DFT results

- rhombohedral SrAg4Bi2 (R-3m): r²SCAN worst-axis ρ0λ 60.3 ×10⁻¹⁶ Ω m²
- triclinic CaSnCd2O4 (P1): HSE calculated E_gap 2.5 eV
- orthorhombic Mo2Re2O13 (Cmc2_1): r²SCAN+U+rVV10 theoretical density 5.81 g/cm³, energy relative to the most stable decomposition products 70 meV per atom, DOS(EF) 0.15 per eV per atom
- Al3Sc(111) on LiF(110) (rock salt structure): r²SCAN+rVV10 interface spacing 2.04 angstrom